With DFT-r2SCAN, we obtain for BaAuZn2Sn (I4mm, no. 107) a V_zz(Ba) of 5.51 ×10²¹ V/m², an EFG asymmetry parameter η at the Ba site of 0.00, an absolute value of eQV_zz/h at the barium nucleus of 31.4 MHz, a maximum barium nuclear quadrupole resonance (NQR) frequency of 15.7 MHz and a V_zz(Zn) of -0.89 ×10²¹ V/m².
Calculations on Hf4NiAuP2 (Pm) with DFT-r2SCAN yield an unscreened Drude plasma energy of 2.99 eV, a lowest bare plasma energy over all polarisations of 1.82 eV, a lowest bulk plasmon energy of 18.49 eV, an α_s (opaque sample) of 50 %, a VLT (10 nm film) of 33 % and a hyperbolic window width of 0.00 eV.
Calculations on ZrNi4As2 (P42/mnm, no. 136) with DFT-r2SCAN (remark: the magnetic order is undecided) yield a maximum local magnetic moment of 0.13 μ_B, a μ_0M of 0.07 T, a magnitude of the spin polarization at the Fermi level of 9 % and an energy gain of the FM state over the most stable alternative spin configuration of 1 meV per magnetic atom.
With MS0, we obtain for Si on the C site in MgHf2C (R3m, no. 160) (1 out of 7) (remark: doubtful: it includes the strain energy of another functional's geometry) a substitution energy E_sub of 2.6 eV.
Calculations on CaCrCuAs2 (I-4m2, no. 119) with DFT-r2SCAN yield a B_0 of 63 GPa.
Calculations on interstitial H in NZP-type rubidium zirconium phosphate (growth conditions giving the lowest defect formation energy) with r2SCAN with HSE06 band edges yield a formation energy with the Fermi level at midgap of 1.25 eV.
Calculations on Y2MoO6 (I41/acd, no. 142) (for T = 300 K) with DFT-r2SCAN yield a phonon thermal conductivity along the a axis of 3.0 W m-1 K-1, a κ_L,b of 3.0 W m-1 K-1 and a lattice thermal conductivity along [001] of 1.6 W m-1 K-1.
With DFT-r2SCAN, we obtain for GaRuNbO6 (P-1, no. 2) an atomic volume of 11 A^3/atom.
Calculations on BaAuInGa2 (Imm2, no. 44) (keeping the BaZnInGa2 lattice) with DFT-HSE06 yield a theoretical E_g of 0.0 eV.
With AM05, we obtain for SrMg2InSn (I4mm, no. 107) a DOS within ~0.4 eV of E_F of 0.291 states/eV per atom.
Calculations on N on the Ge site in NbRhGe (F-43m, no. 216) (growth conditions giving the lowest defect formation energy) with r2SCAN with HSE06 band edges (remark: further charges may be stable) yield a formation energy with the Fermi level at midgap of 5.29 eV.
Calculations on FeGaRuO6 (P-31c, no. 163) with r2SCAN+U yield an rms displacement of Fe along c at 298 K of 0.071 Å, a Fe RMS displacement ⊥ c at 298 K of 0.071 Å, an rms displacement of Ga along c at 298 K of 0.082 Å, a Ga RMS displacement ⊥ c at 298 K of 0.062 Å, an rms displacement of Ru along c at 298 K of 0.062 Å and a Ru RMS displacement ⊥ c at 298 K of 0.053 Å.